Nd2B6O10(OH)4·H2O (space group C2/c) / r2SCAN+rVV10 / H–O nearest-neighbor distance: 0.99 Å / B–O nearest-neighbor distance: 1.36 Å / Nd–O nearest-neighbor distance: 2.40 Å
Y8Rh3Pt2 (space group Cmmm) / r2SCAN / Y–Rh nearest-neighbor distance: 2.93 Å / Y–Pt nearest-neighbor distance: 2.96 Å
Tl2Cr2O7 (thallium dichromate) (space group P-1) / r2SCAN / Cr–O nearest-neighbor distance: 1.61 Å / Tl–O nearest-neighbor distance: 2.71 Å
Rb4Y3HfS8 (space group R-3m) / r2SCAN+rVV10 / Hf–S nearest-neighbor distance: 2.62 Å / Y–S nearest-neighbor distance: 2.74 Å / Rb–S nearest-neighbor distance: 3.24 Å
Cu3As (space group Pmmn) / r2SCAN / smallest copper–copper separation d_min: 2.54 Å / Cu–As nearest-neighbor distance: 2.58 Å
Mg8Sn2Si (space group C2/m) / r2SCAN / Mg–Si nearest-neighbor distance: 2.69 Å / Mg–Sn nearest-neighbor distance: 2.89 Å
HfRhPtAl (space group I-4m2) / r2SCAN / Hf–Pt nearest-neighbor distance: 2.77 Å / Hf–Rh nearest-neighbor distance: 2.77 Å / Rh–Al nearest-neighbor distance: 2.77 Å
Ba3Pa2As2O5 (space group I4/mmm) / r2SCAN / Pa–O nearest-neighbor distance: 2.19 Å / Pa–As nearest-neighbor distance: 2.78 Å / Ba–O nearest-neighbor distance: 2.94 Å / Ba–As nearest-neighbor distance: 3.17 Å
CoPdSn4 (space group R-3m) / r2SCAN / Co–Sn nearest-neighbor distance: 2.63 Å / Pd–Sn nearest-neighbor distance: 2.77 Å
Tl2GeIBr3 (space group I4mm) / r2SCAN+rVV10 / Ge–Br nearest-neighbor distance: 2.68 Å / Ge–I nearest-neighbor distance: 3.10 Å / Tl–Br nearest-neighbor distance: 3.23 Å / Tl–I nearest-neighbor distance: 3.30 Å
C12H9N3O2S (space group P-1) / r2SCAN+rVV10 / H–N nearest-neighbor distance: 1.07 Å / C–H nearest-neighbor distance: 1.08 Å / C–N nearest-neighbor distance: 1.29 Å / C–O nearest-neighbor distance: 1.36 Å / smallest carbon–carbon separation d_min: 1.37 Å / C–S nearest-neighbor distance: 1.65 Å
Mg3V2O8 (magnesium orthovanadate) (space group Cmce) / r2SCAN / V–O nearest-neighbor distance: 1.69 Å / Mg–O nearest-neighbor distance: 2.02 Å
MgTi2MnIr2Ga2 (space group P-4m2) / r2SCAN / Ti–Ir nearest-neighbor distance: 2.65 Å / Ti–Mn nearest-neighbor distance: 2.65 Å / Ir–Ga nearest-neighbor distance: 2.66 Å / Mn–Ga nearest-neighbor distance: 2.66 Å / Mg–Ga nearest-neighbor distance: 2.69 Å
Y2RuPt3Ge4 (space group P-4m2) / r2SCAN / Pt–Ge nearest-neighbor distance: 2.44 Å / Ru–Ge nearest-neighbor distance: 2.48 Å / Y–Pt nearest-neighbor distance: 3.19 Å
YTa7O19 (space group P-6c2) / r2SCAN / Ta–O nearest-neighbor distance: 1.91 Å / Y–O nearest-neighbor distance: 2.39 Å
B20 PtGa / r2SCAN / Pt–Ga nearest-neighbor distance: 2.60 Å